- Ba₂CaAu₃Sn₄ (No. 115): r²SCAN heat of formation -0.65 eV/atom
- Ca₄Pt₄AlCd (No. 47), (1,1) superlattice: r²SCAN Cd–neighbour distance averaged over the 4 closest atoms 2.675 Å
- Ca₄Cd₃CuO₈ (No. 139): r²SCAN heat of formation -1.92 eV/atom
- CdAlAsS (No. 29): r²SCAN magnetic moment 0.00 μB per atom
- Al2NP (P3m1), +1% biaxial strain in the (0001) plane: PBEsol wavenumber of the lowest-lying optical phonon at the Brillouin zone centre (negative if imaginary) 76.77 cm⁻¹
- K2InNpO6 (Fm-3m): r²SCAN Np–O nearest-neighbor distance 2.01 Å, In–O nearest-neighbor distance 2.16 Å, K–O nearest-neighbor distance 2.95 Å
- LiY3Rh2 (P-3m1): r²SCAN optical reflectivity R at 450 nm 37 %, optical reflectivity R at 550 nm 45 %, optical reflectivity R at 633 nm 54 %, optical reflectivity R at 650 nm 54 %
- Sc₅Se₂ (No. 15): r²SCAN shear modulus μ 25.9 GPa, modulus of elasticity 69.1 GPa, Poisson ratio 0.33, density 4.12 g/cm^3, bulk modulus under hydrostatic loading 68.0 GPa, universal anisotropy 4.6